r2SCAN meta-GGA run on Na-Zn-Sn compound Na6ZnSn2 (space group C2/m, monoclinic), (31-1) slab, Sn-terminated, with Na beneath finished: isotropic surface stress f (tensile positive) = -0.1 N/m
r2SCAN meta-GGA run on La-Ir-Sn compound LaIrSn2 (space group Immm, orthorhombic) finished: volume = 24.5 A^3/atom
r2SCAN meta-GGA run on LiCrUSe4 (space group Imma) finished: volume = 24.8 A^3/atom
r2SCAN meta-GGA run on La-Pt-Au compound LaPtAu4 (space group R3m, rhombohedral) finished: imaginary part of the dielectric constant due to interband transitions at 0.5 eV = 29, imaginary part of the dielectric constant due to interband transitions at 0.75 eV = 21, imaginary part of the dielectric constant due to interband transitions at 1 eV = 22, imaginary part of the dielectric constant due to interband transitions at 1.25 eV = 28, imaginary part of the dielectric constant due to interband transitions at 1.5 eV = 36, imaginary part of the dielectric constant due to interband transitions at 2 eV = 18
r2SCAN meta-GGA run on Sc-Ta-Mn compound ScTa3Mn8 (space group Cm, monoclinic) finished: Sc-3d N(EF) per eV per Sc atom = 0.47, Ta-5d N(EF) per eV per Ta atom = 0.79, Mn-3d N(EF) per eV per Mn atom = 0.53
MACE-MPA-0 (machine-learned potential) run on Y2Si2O7 (space group Fd-3m, cubic) finished: formation energy from the elements = -3.22 eV/atom
HSE06 hybrid DFT run on HfSiTe (space group P4/nmm, tetragonal) finished: calculated E_gap with SO coupling = 0.00 eV
r2SCAN meta-GGA run on Ba-Sr-Zn compound BaSrZn5 (space group Pnma, orthorhombic) finished: volume = 23.1 A^3/atom
r2SCAN+rVV10 run on cerium titanium antimonide (Ce3TiSb5) (space group P6_3/mcm, hexagonal) finished: bare conduction-electron plasma energy Ep = 2.77 eV, smallest principal value of unscreened ħω_p = 1.76 eV, lowest plasmon energy = 15.01 eV, solar absorptance of an opaque sample = 49 %, daylight transmission at 10 nm thickness = 24 %, hyperbolic bandwidth = 0.00 eV
r2SCAN meta-GGA run on TiNiPdAl (space group F-43m) finished: compression modulus = 174 GPa
r2SCAN with spin–orbit coupling run on SnPO3F (space group P2_1/c, monoclinic), n-type conduction finished: thermoelectric power (TEP) at 300 K with doping of 1e+18 per cubic centimetre = -443 μV/K, thermoelectric power (TEP) at 300 K with doping of 1e+19 per cubic centimetre = -250 μV/K, thermoelectric power (TEP) at 300 K with doping of 1e+20 per cubic centimetre = -91 μV/K, thermoelectric power (TEP) at 300 K with doping of 1e+21 per cubic centimetre = -22 μV/K
OFR2 run on NpAsS (space group P4/nmm, tetragonal) finished: near-Fermi-level density of states (DOS, window half-width ≈ 0.2 eV) = 1.069 states/eV per atom, spin polarization around the Fermi energy = 81.70 %, largest single-site spin moment (m_max) = 3.599 Bohr magnetons